Computed values

With r²SCAN+rVV10 with HSE06 band edges, we obtain for a W(110) contact to MoS$_2$ monolayer (remark: the sheet didn't stay whole; this method failed a lab check: a barrier's change between two contacts, against spectra) an E$_c$ − E$_F$ at the interface of 0.843 eV and an E$_F$ − E$_v$ at the interface of 1.24 eV. With r²SCAN+rVV10 with HSE06 band edges, we obtain for a Zr(10$\bar{1}$0)/RbYS$_2$(10$\bar{1}$1) stack (remark: this method failed a lab check: a barrier's change between two metals on one substrate) an E$_c$ − E$_F$ at the interface of 0.29 eV and an E$_F$ − E$_v$ at the interface of 2.93 eV.